DFT results

| compound | symmetry | case | method | electronic heat capacity coefficient γ [mJ/(mol K²)] | experimental value |
|---|---|---|---|---|---|
| W2V(001) surface | #139 | slab thickness = 4.6 Å | PBEsol+DMFT | 11.520 | - |
| Pt2Co3Mo3 | #25 | - | PBEsol+DMFT | 71.144 | - |
| AlV2B2 | #65 | - | PBEsol+DMFT | 18.645 | - |
| Ni5Cd | #65 | - | PBEsol+DMFT | 82.56 | - |
| CoAg2Cu | P4/mmm | on the lattice of CoPt2Cu | PBEsol+DMFT | 103.32 | - |
| Sc2TiN2 | R-3m | - | PBEsol+DMFT | 4.935 | - |
| PdAgCo2 | #11 | - | PBEsol+DMFT | 100.32 | - |
| Zn3RuCa2 | #166 | - | PBEsol+DMFT | 7.194 | - |
| Pd7Sn | Fm-3m | - | PBEsol+DMFT | 17.144 | - |
| Co2LaP2 | #129 | - | PBEsol+DMFT | 20.665 | Co2LaP2 (I4/mmm): Sommerfeld coefficient 19 mJ/(mol K²) (single crystal, C/T vs T^2 plot) |
| V2TaSi6 | #21 | - | PBEsol+DMFT | 14.562 | - |
| NiCoP | #129 | - | PBEsol+DMFT | 1.461 | - |
| TiWMoCo | Imm2 | - | PBEsol+DMFT | 18.780 | - |
| TaTi2MgO6 | #146 | -0.8% biaxial strain parallel to (0001) | PBEsol+DMFT | 19.83 | - |
| AlGaNi2CoFeTi2 | #25 | - | PBEsol+DMFT | 24.720 | - |
| Zn3Ni2Ti3 | #189 | at the lattice parameters of Ti3Ni2Au3 | PBEsol+DMFT | 20.544 | - |
| Ga3Ru4Zr | #123 | - | PBEsol+DMFT | 19.312 | - |
| In2PtPdZr2Mg2 | #115 | - | PBEsol+DMFT | 6.616 | - |
| CuNiTe | - | (001) thin film, ≈12-Å-thick layer, indices in the ordered crystal's lattice basis | PBEsol+DMFT | 5.997 | - |
| distrontium cuprate (Sr2CuO3) | #71 | -1.5% biaxial strain parallel to (100) | PBEsol+DMFT | 2.658 | - |
| AgRu4Ir | #156 | - | PBEsol+DMFT | 13.692 | - |
| GaRhRuZr | #216 | - | PBEsol+DMFT | 0.812 | - |
| PbNb2C | #194 | at the lattice parameters of Nb2GaC | PBEsol+DMFT | 4.032 | - |
| CoW(10-10) surface | #166 | slab thickness = 3.9 Å | PBEsol+DMFT | 14.392 | - |
| Ti3HfN2 | #38 | - | PBEsol+DMFT | 8.448 | - |
| GaFe4V3 | #47 | - | PBEsol+DMFT | 50.328 | - |
| PtSnMoS6 | P3m1 | - | PBEsol+DMFT | 6.939 | - |
| Co2Ag2Cu3 | C2/m | - | PBEsol+DMFT | 109.41 | - |
| V2CoS6 | #12 | - | PBEsol+DMFT | 22.626 | - |
| ruthenium(III) oxide (Ru2O3) | #63 | at the lattice parameters of Fe2O3 | PBEsol+DMFT | 25.440 | - |
| Ni3Co | #166 | - | PBEsol+DMFT | 70.88 | - |
| Sn2Ni5Au | #139 | - | PBEsol+DMFT | 14.624 | - |